Calculated properties

1. Pd4Cu4Zn in I4/mmm: r2SCAN colour CIELAB (L*) 82, colour CIELAB (a*) 1, colour CIELAB (b*) 7, colour CIELAB (C*) 7
2. TaLaBa2O6 in R-3, Cs atom occupying a Ba lattice site, dopant: Cs, 25%: PBEsol net spin moment of the cell 1 μB, largest spin moment on one atom 0.123 μB
3. Ti2WIn in Fm-3m: r2SCAN+rVV10 shear modulus 54 GPa, Young's modulus 147 GPa
4. Al-Nb-O glass (cation ratio Al:Nb = 71:29): r2SCAN+rVV10 (remark: a learned potential made the glass) electronic dielectric constant 3.55, static dielectric constant 12.9
5. Y2SnF8 in C2/m: r2SCAN (remark: has imaginary modes) most imaginary phonon frequency -94 cm-1, highest phonon frequency 495 cm-1, highest longitudinal phonon frequency at gamma 495 cm-1
6. YI3O9 in P21/c: revPBE0 calculated smallest direct gap 5.282 eV
7. Ta2C(01-11) [P-3m1]/SnO2(101) [P42/mnm]: r2SCAN+rVV10 shortest distance across 2.00 Å, interface dipole -1.06 eV
8. Ga2Na2As3 in P21/c: r2SCAN mean Bader basin volume (Na) 10.5 Å³, mean Bader basin volume (Ga) 16.7 Å³, mean Bader basin volume (As) 35.0 Å³
9. InZr2Mg(1 0 0) surface in I4/mmm, 8.7 Å thick film: r2SCAN surface energy 1.45 J/m²
10. Ti15YO24 in R-3, double counting: following, bands: r2scan, kelvin: 600: r2SCAN+DMFT at 600 K magnetic ions' share of the states at the poorer edge of the gap by DMFT, taken as 0 if there is no gap or a wide band sets it 91 %
11. Li15Pd4 in I-43d: r2SCAN phonon energy below which half of the resistivity at 77 K lies 9.1 meV
12. GeSb2O5 in Cmc21: r2SCANh calculated band gap 3.61 eV
13. Ni3Sr2 in Immm: BLYP calculated band gap 0.00 eV
14. rock-salt indium mononitride in Fm-3m: r2SCAN density 8.443 g/cm³, mean distance to the nearest neighbour 2.331 Å, lattice constant a 4.662 Å, shortest distance from In to another atom 2.331 Å [expt.: InN (P63mc): density 6.88 g/cm³]
15. Ga4Ni3CoGe4 in I-42m, under uniaxial strain of -1.2% in the [110] direction: PET-OMat-S (machine-learned potential) energy relative to the unstrained cell 0.877 meV/atom, uniaxial stress, positive in tension -1.572 GPa
16. TiInTe2 in P-3m1: r2SCAN+rVV10 site moments (Ti) 0.74 μB, site moments (Te) -0.06 μB
17. AlGa4In3P8 in Pm: r2SCAN volume 22.3 Å³ per atom
18. Ni4SrO8 in R-3m, start: HSE06: spin-polarised G0W0@HSE06 (with r2SCAN+U's spin-orbit coupling added) band gap by G0W0 from HSE06 with spin-orbit coupling 2.17 eV, splitting of the conduction edge between the spins by G0W0 from HSE06 with spin-orbit coupling 0.00 eV, margin from the conduction edge up to the lowest empty d level by G0W0 from HSE06 with spin-orbit coupling 0.00 eV
19. SnPd2Ca(10-10) surface in P63/mmc, 11.8 Å thick film: PBEsol density of states within about 0.2 eV of the Fermi level 0.566 states/eV per atom
20. Ge3AsTe6 in P21/m: r2SCAN+D4 volume 29.2 Å³ per atom
21. SrZnSi in P63/mmc: r2SCAN states at the Fermi level 0.17 per eV per atom
22. Co2La2Te in P63/mmc: r2SCAN net moment 0.45 μB per atom
23. RbBiHgF6 in P312: r2SCAN electron mass (along c) 2.9 m_e
24. In2Rh3Ba in P6/mmm: r2SCAN interband ε2 (0.5 eV) 21, interband ε2 (0.75 eV) 47, interband ε2 (1 eV) 39, interband ε2 (1.25 eV) 23, interband ε2 (1.5 eV) 14, interband ε2 (2 eV) 13
25. SnIn3Ir2Sr2 in Cm: r2SCAN interband ε2 (0.5 eV) 50, interband ε2 (0.75 eV) 36, interband ε2 (1 eV) 24, interband ε2 (1.25 eV) 22, interband ε2 (1.5 eV) 19, interband ε2 (2 eV) 11
26. AgAs2F12(2 -1 0) surface in P-1, outermost layer 2 F (out of AgAs2F12), subsurface AgAs2F10 (out of AgAs2F12) and AgAs2F12: r2SCAN+rVV10 empty surface states below conduction bottom 0.15 eV, tensile surface stress averaged over directions 0.1 N/m
27. MgSr2P2 in Cmc21: r2SCAN+rVV10 (remark: without LO-TO splitting) top optical phonon 330 cm⁻¹
28. Sc3SeBr7 in P3m1: r2SCAN+SOC valence spin splitting 30 meV, valence spin splitting coefficient α 0.28 eV Å, conduction spin splitting 0.00 meV
29. SrHI3O9 in P21/c: vdW-DF3-opt2 volume 14.5 Å³ per atom
30. ZnO(10-10) contacted by Lu5Si3: r2SCAN with HSE06 band edges (remark: this method failed its lab check) hole barrier 2.59 eV
31. C14H13F2N3O2S in P-1: r2SCAN+rVV10 shifted to the HSE06 gap refractive index at long wavelengths 1.80, electronic permittivity 3.24, refractive index at 589 nm 1.89, birefringence at long wavelengths 0.319, birefringence at 589 nm 0.454, Abbe number 7.6
32. gallium-germanium-selenium-sulfur glass (20 at.% Ga, 16 at.% Ge, 14 at.% Se and 50 at.% S): r2SCAN+rVV10 (remark: a learned potential made the glass; its conductivities tend to be high) Cahill-Pohl minimum thermal conductivity at 300 K 0.42 W/(m K), Cahill-Pohl minimum thermal conductivity at high temperature 0.43 W/(m K), longitudinal speed of sound 3.16 km/s, transverse speed of sound 1.78 km/s